Simulation summary

Within r2SCAN, rhombohedral In2MgGeO6 (space group #146) is found to have a valence-band hole effective mass within the ab plane of 2.9 m_e and a hole effective mass along the c axis of 3.6 m_e.

monoclinic GaYSrS4 (space group #11) was studied in r2SCAN, where its effective mass of holes in the b direction equals 0.34 m_e, its effective mass of holes at 9° to the ab-plane normal equals 3.4 m_e and its hole effective mass at 9° from the a axis equals 4.6 m_e.

orthorhombic NbAsPCl13 (space group #36) was studied in r2SCAN+rVV10, where its effective mass of holes in the b direction equals 3.8 m_e, its hole effective mass along a equals 7.1 m_e and its hole effective mass along the c axis equals 13 m_e.

monoclinic Rh2MnNa2S6 (space group #12) was studied in r2SCAN, where its hole effective mass at 13° from the a axis equals 0.66 m_e, its effective mass of holes in the b direction equals 1.9 m_e and its effective mass of holes at 13° to the ab-plane normal equals 2.9 m_e.

Within r2SCAN+U+rVV10, NaAg2CrBr6 (space group R3) is found to have a valence-band hole effective mass within the ab plane of 4.3 m_e and a hole effective mass along the c axis of 3.2 m_e.

Within r2SCAN+rVV10, RhSeF (space group P3m1) is found to have a valence-band hole effective mass within the ab plane of 1.4 m_e and a hole effective mass along the c axis of 0.55 m_e.

Na4IrO4 (space group I4/m) was studied in r2SCAN, where its valence-band hole effective mass within the ab plane equals 4.7 m_e and its hole effective mass along the c axis equals 41 m_e.

Within r2SCAN+rVV10, orthorhombic Ge3TeSe2 (space group #36) is found to have a hole effective mass along a of 0.50 m_e, an effective mass of holes in the b direction of 0.51 m_e and a hole effective mass along the c axis of 1.2 m_e.

Within r2SCAN+U, Li3MnV(PO4)2F2 (space group P-1) is found to have an effective mass of holes at an angle of 29° to [111] of 7.4 m_e.

Within r2SCAN+U+rVV10, Fe2PdI8 (space group C2/m) is found to have a hole band mass in a direction inclined at 39° to [001] of 1.5 m_e, an effective mass of holes in the b direction of 5.7 m_e and a hole mass 39° off the bc-plane normal of 17 m_e.

monoclinic Mg2VO7P (space group #8) was studied in r2SCAN, where its effective mass of holes at an angle of 11° to [10−1] equals 4.1 m_e, its effective mass of holes at 20° to the ab-plane normal equals 6.4 m_e and its effective mass of holes in the b direction equals 8.6 m_e.

trigonal ThInNaBr6 (space group #163) was studied in r2SCAN+rVV10, where its valence-band hole effective mass within the ab plane equals 0.90 m_e and its hole effective mass along the c axis equals 0.65 m_e.

Within r2SCAN, high tridymite (SiO2) is found to have a valence-band hole effective mass within the ab plane of 2.1 m_e and a hole effective mass along the c axis of 2.0 m_e.

CaCu2O4 (space group I41/a) was studied in r2SCAN, where its valence-band hole effective mass within the ab plane equals 5.6 m_e and its hole effective mass along the c axis equals 12 m_e.

orthorhombic ordered BaTe0.2Se0.8 (space group #71) was studied in r2SCAN+rVV10, where its effective mass of holes in the b direction equals 0.49 m_e, its hole effective mass along a equals 0.95 m_e and its hole effective mass along the c axis equals 1.9 m_e.

CuZnP2O7 (space group P-1) was studied in r2SCAN, where its m*_h (∥ [1−11]) equals 8.8 m_e and its effective mass of holes at an angle of 16° to [110] equals 48 m_e.